1. thallium bismuth sulfide (Tl$_4$Bi$_2$S$_5$) (space group Pnma): r²SCAN shifted to the HSE06 gap+SOC computed optical absorption onset relative to E$_g$ 0.10 eV, photon energy at which the direct absorption coefficient reaches 10 μm⁻¹ 1.69 eV, direct contribution to the absorption coefficient at 589 nm 32 per μm, η$_{max}$ of an ideal 0.5 μm thick solar cell (direct transitions only) 29.4 %
2. rubidium zirconium tungsten oxide (Rb$_2$ZrW$_3$O$_{12}$) (space group R$\bar{3}$m): r2SCAN number of 4p electrons per rubidium atom in filled states 6.0, occupied Rb 4p band centre relative to the VBM -9.08 eV, number of 4d electrons per zirconium atom in filled states 1.7, occupied Zr 4d band centre relative to the VBM -2.71 eV, number of 5d electrons per tungsten atom in filled states 3.0, occupied W 5d band centre relative to the VBM -4.12 eV